Computed values

At the TM level, L12 Fe3Pt [Pm-3m] (biaxially strained by -2.4% in the (110) plane) shows a net magnetic moment of 2.16 μB per atom. When unstrained Fe3Pt (Cu3Au (L1_2) type, ordered, Pm-3m) is measured, the saturation moment per atom is 2.2 μB (extrapolated to 0 K, magnetization).
According to r2SCAN+U, CaSnW2O8 [C2] has a net magnetic moment of 0.00 μB per atom.
According to HSE06 hybrid DFT, GaMoO3 [R-3] has a net magnetic moment of 0.00 μB per atom.
At the r2SCAN meta-GGA level, NbFe2Au7 [P4/nmm] (remark: the magnetic order is undecided) shows a net magnetic moment of 0.50 μB per atom.
At the r2SCAN meta-GGA level, CsSr2LaNi8P8 [P4mm] shows a net magnetic moment of 0.00 μB per atom.
According to r2SCAN meta-GGA, HfMoGa6 [P4/mmm] has a net magnetic moment of 0.04 μB per atom.
At the r2SCAN+rVV10 level, Rb2AgHgCl6 [P21/c] shows a net magnetic moment of 0.00 μB per atom.
At the HSE06 hybrid DFT level, TaFeNiGa [I-4m2] shows a net magnetic moment of 0.50 μB per atom.
At the DFT (PBEsol) level, Ta3Fe8Sn [R3m] shows a net magnetic moment of 0.98 μB per atom.
According to DFT (PBEsol), FeCo4Al3 [P4/mmm] (on the lattice of FeCo4Ga3) has a net magnetic moment of 0.65 μB per atom.
According to r2SCAN meta-GGA, Ti2Ni2RhPtAl2 [P-4m2] has a net magnetic moment of 0.00 μB per atom.
At the r2SCAN meta-GGA level, Mn3RhS6 [R-3] shows a net magnetic moment of 0.00 μB per atom.
At the r2SCAN meta-GGA level, YTiAs2 [R-3m] shows a net magnetic moment of 0.00 μB per atom.
According to r2SCAN+rVV10, B2SeS2 [C2] has a net magnetic moment of 0.00 μB per atom.
At the r2SCAN meta-GGA level, half-Heusler MgNiSb shows a net magnetic moment of 0.00 μB per atom.
According to PBE0, transjordanite (Ni2P) has a net magnetic moment of 0.00 μB per atom.